DFT results

We ran LDA on rhombohedral CdMn2ZrO6 in No. 146 and found that its net magnetic moment is 0.8 μB per atom.